Calculated properties

* Sr₂Cu₂HfSe₅ in C2/m, #12: PET-MAD-S 1.6 (machine-learned potential) G_Hill 25.46 GPa, VRH-averaged elastic modulus E 65.43 GPa, Voigt-Reuss-Hill Poisson ratio ν_VRH 0.285, polycrystalline P-wave velocity 3.698 km s⁻¹, transverse sound velocity v_t of the polycrystalline aggregate 2.028 km s⁻¹, Debye temperature (elastic) 235.0 K
* Rb2F3 in Cmc21: DFT-r2SCAN ΔH_f -2.3 eV/atom
* P6₃/mmc Ta₂AlC(0001) on a P6₃mc BeO(0001)A substrate: r2SCAN+rVV10 (remark: this method failed a lab check: work of separation) ideal work of separation 2.85 J/m2
* BaSr₂CdBr₈ in P2/m, #10: DFT-HSE06 calculated lowest direct bandgap 4.40 eV, calculated E_gap with SO coupling 4.31 eV
* C₆H₁₁NO₃ in P2₁, #4: r2SCAN+rVV10 mean atoms-in-molecules (AIM) basin volume for C 7.3 Å^3, mean atoms-in-molecules (AIM) basin volume for H 5.3 Å^3, mean atoms-in-molecules (AIM) basin volume for O 16.6 Å^3, mean atoms-in-molecules (AIM) basin volume for N 8.4 Å^3
* α-GaN, under uniaxial strain of -2.4% in the [11̄00] direction: B3LYP calculated minimum vertical band gap 3.523 eV; vs experimental value: unstrained GaN (wurtzite, P63mc): band gap = 3.39 eV (298 K)
* CePdAl in P6̄2m, #189: DFT-r2SCAN cerium 5d density of states at the Fermi energy per eV per cerium atom 0.78, cerium 4f density of states at the Fermi energy per eV per cerium atom 2.19, palladium 4d density of states at the Fermi energy per eV per palladium atom 0.16, aluminum 3p density of states at the Fermi energy per eV per aluminum atom 0.57
* CoSi2 on diamond(001): r2SCAN with HSE06 band edges (remark: this method failed its lab check) n-type SBH 4.52 eV, p-type SBH 0.78 eV
* BaZnP₂O₇ in P1̄, #2, electrons in the conduction band: HSE06 + SOC S (600 K, doping 1e+18 cm⁻³) -501 μV/K, S (600 K, doping 1e+19 cm⁻³) -306 μV/K, S (600 K, doping 1e+20 cm⁻³) -130 μV/K
* Tm₂OS₂ in P2₁/c, #14, T = 300 K: DFT-r2SCAN a-axis lattice thermal conductivity 3.4 W/m·K, b-axis lattice thermal conductivity 4.3 W/m·K, c-axis lattice thermal conductivity 3.8 W/m·K
* CrRhIr₃ in Cm, #8: DFT-r2SCAN density of states at the Fermi level 0.83 per eV per atom
* Sn₂SiSe₃S in Cm, #8: PET-OMAD-S (machine-learned potential) Γ-point frequency of the computational cell's topmost phonon branch 450.2 1/cm